At the MACE-MPA-0 (machine-learned potential) level, Ti3AlSi in Pm-3m, no. 221 shows a cell volume (5 atoms) of 95.14 Å³.

According to r2SCAN, Be3Hf2O7 in P-42_1m, no. 113 has a cell volume (24 atoms) of 216.7 Å³ and a volume per atom of 9.030 Å³.

At the r2SCAN level, CaSO4 in P4_2/mcm, no. 132 shows a volume of the unit cell (Z = 2) of 160.1 Å³.

At the r2SCAN+U level, LuFe2O4 in C2/m, no. 12 shows a cell volume V of 172.2 Å³ and a number of formula units Z of 2.

According to LDA, KNaMgTe2 in I-4m2, no. 119 has a unit-cell volume (Z = 2) of 310.7 Å³.

At the r2SCAN level, ScPdGa in Pnma, no. 62 shows a conventional cell volume of 206.9 Å³ and a number of atoms in the cell of 12.

According to SOGGA, CuCoP in P4/nmm, no. 129 has a unit-cell volume of 68.46 Å³ and a number of formula units Z of 2.

According to PET-MAD-S 1.6 (machine-learned potential), WPO5 in C2/c, no. 15 (remark: doubtful: it relaxed to a cell whose proportions differ from the given one's by over 8%) has a volume of the conventional unit cell (28 atoms) of 345.6 Å³.

At the PBEsol level, Sr3Mg2Sb4 in C2/m, no. 12 shows a cell volume of 558.1 Å³, a number of formula units Z of 2 and a volume per atom of 31.00 Å³.

At the PBEsol level, Al4P2AsSb in R3m, no. 160 shows a unit cell volume (hexagonal axes, 24 atoms) of 554.6 Å³ and a volume per atom of 23.11 Å³.

According to PBEsol, ScAg2Mg in Fm-3m, no. 225 has a cell volume V of 294.8 Å³ and a number of atoms in the cell of 16.

At the HSE12s+SOC level, Ti4AuSiN2 in P-6m2, no. 187 shows a volume of the conventional unit cell (Z = 1) of 100.3 Å³.